Computed values

1. CuGaCr4S8 (space group F-43m): HSE06 hybrid DFT theoretical energy gap 1.63 eV
2. bismuth triselenide (space group P2₁/m, No. 11): r²SCAN+rVV10 theoretical energy gap 1.12 eV; vs measured: Bi2Se3 (tetradymite, R-3m): band gap 0.27 eV (298 K)
3. Ti₄CoAu (space group P4/mmm, No. 123): vdW-DF-cx theoretical energy gap 0.00 eV
4. NaAg₃ZrSe₄ (space group P4̄3m, No. 215), +2% biaxial strain parallel to (111): DFT-LDA theoretical energy gap 0.98 eV
5. Hf₂Al (space group I4/mmm, No. 139): HSE06 hybrid DFT theoretical energy gap 0.00 eV
6. RbMnAs (space group P4/nmm): HSE06 hybrid DFT theoretical energy gap 1.71 eV
7. KNa₂Bi (space group Fm3̄m, No. 225): HSE06 hybrid DFT theoretical energy gap 0.46 eV
8. MnBO₃ (space group C2/c, No. 15): HSE06 hybrid DFT theoretical energy gap 1.97 eV